Crystal & Space group & Theory & Result \\
\hline
KYSiS$_{4}$ & P2$_{1}$ & r2SCAN+rVV10 & cell volume 338.0 Å³; number of formula units Z 2 \\
α-(UO$_{2}$)$_{2}$(C$_{2}$O$_{4}$)(OH)$_{2}$·2H$_{2}$O & - & r2SCAN+rVV10 & unit cell volume (Z = 1) 251.2 Å³ \\
Cs$_{2}$InBr$_{3}$Cl$_{2}$ & Cm & PBE0 & volume of the conventional unit cell 667.6 Å³; number of formula units Z 2; volume per atom 41.73 Å³ \\
TlAlPAs & P3m1 & LDA & unit cell volume 194.9 Å³; number of atoms in the cell 8 \\
sodium copper chloride (NaCuCl$_{2}$) & R-3m & LDA & conventional cell volume (hexagonal axes, Z = 3) 209.3 Å³; volume per atom 17.44 Å³ \\
lithium yttrium nickel silicide (Li$_{4}$YNiSi$_{3}$) & P4/nmm & GGA-PBE & cell volume V 281.3 Å³; number of formula units Z 2; volume per atom 15.63 Å³ \\
ordered Na$_{0.25}$Li$_{0.75}$F & Pm-3m & PET-MAD-S 1.6 (machine-learned potential) & conventional cell volume (8 atoms) 75.11 Å³ \\
tantalum manganese boride (TaMnB) & P-62m & GGA-PBE & unit cell volume 99.90 Å³; number of formula units Z 3; volume per atom 11.10 Å³ \\
Ti3Ir2CoInGaAl & Pm & MACE-MPA-0 (machine-learned potential) & cell volume V (9 atoms) 138.6 Å³ \\
rubidium potassium nickel oxide (Rb$_{3}$K$_{3}$NiO$_{4}$) & P6$_{3}$mc & PBE+U & cell volume V (22 atoms) 457.8 Å³ \\
InGa$_{3}$P$_{2}$Sb$_{2}$ & R3m & HISS & unit cell volume (hexagonal axes) 608.0 Å³; number of formula units Z 3 \\
ordered PbSnSe$_{0.5}$Te$_{1.5}$ & C2/m & GGA-PBEsol & unit cell volume 495.0 Å³; number of atoms in the cell 16 \\
Ag$_{2}$Ga$_{2}$GeO$_{6}$ & C2/m & LDA & conventional cell volume 271.6 Å³; number of formula units Z 2 \\
indium aluminum arsenide (In$_{2}$Al$_{3}$As$_{5}$) & R3m & GGA-PBE & cell volume V (hexagonal axes) 782.2 Å³; number of formula units Z 3; volume per atom 26.07 Å³ \\
yttrium indium sulfide (YIn$_{3}$S$_{6}$) & P2$_{1}$/m & r²SCAN & volume of the unit cell (Z = 2) 434.6 Å³; volume per atom 21.73 Å³ \\
CeRh3 & Pm-3m & AM05 & unit cell volume 63.60 Å³; number of formula units Z 1 \\
potassium gold carbide (KAuC$_{2}$) & P4/mmm & r²SCAN & cell volume V 93.89 Å³; number of atoms in the cell 4 \\
ordered Si$_{0.5}$Sn$_{0.5}$ & Pmma & LDA & cell volume V 104.6 Å³; number of atoms in the cell 4 \\
Ti-W-Cu compound TiWCu & P4/nmm & revTPSS & conventional cell volume (Z = 2) 85.98 Å³ \\
Ba3Sn2N2 & P21/m & r2SCAN+rVV10 & conventional cell volume (Z = 2) 400.3 Å³ \\
Al-Cu compound Al$_{2}$Cu & P2/m & EAM (force field) & cell volume V 91.30 Å³; number of atoms in the cell 6 \\
Mn-Pt-Cd compound MnPt$_{4}$Cd$_{3}$ & Pmmm & r²SCAN & unit cell volume (Z = 1) 132.3 Å³ \\
AuNiSn2 & P-3m1 & GGA-PBEsol & volume of the unit cell (Z = 1) 77.60 Å³ \\
Pb2Te3 & R-3m & LDA & volume of the unit cell (hexagonal axes) 483.5 Å³; number of atoms in the cell 15 \\